Calculated properties

Cd7S3Te4 in Imm2 | DFT-PBEsol | unit cell volume: 832.1 Å³ | number of atoms in the cell: 28
SiO2 in Pna21 | DFT (r2SCAN) | volume of the unit cell (Z = 4): 176.4 Å³
intermetallic Sc2PdCu2 in I4/mmm | HSE03 | volume of the unit cell (10 atoms): 164.2 Å³
BeSO4·H2O in Cc | DFT-PBE | volume of the unit cell: 389.9 Å³ | number of atoms in the cell: 36
SnGeSi2O8 in Cmm2 | DFT-PBEsol | volume of the unit cell: 222.4 Å³ | number of formula units Z: 2
Pb3Cd2S3Te2 in R3m | DFT-PBEsol | conventional cell volume (hexagonal axes): 780.7 Å³ | number of atoms in the cell: 30
intermetallic W6Ag in Fmmm | GFN1-xTB (tight binding) | volume of the unit cell (Z = 4): 487.6 Å³
MgAuSb in P63mc | MACE-MPA-0 (machine-learned potential) | unit cell volume: 140.3 Å³ | number of atoms in the cell: 6 | volume per atom: 23.39 Å³
rubidium gold sulfide (RbAuS) in P-6m2 | SCAN+rVV10 | unit cell volume: 77.73 Å³ | number of atoms in the cell: 3
Ba4PI4Br in C2/m | DFT (r2SCAN) | unit cell volume (Z = 2): 930.5 Å³ | volume per atom: 46.53 Å³
PbHfN2 in P4/nmm | DFT-PBEsol | cell volume V (Z = 2): 126.2 Å³
Hf5Re3Hg3 in P4/nmm | DFT (r2SCAN) | conventional cell volume (22 atoms): 423.3 Å³ | volume per atom: 19.24 Å³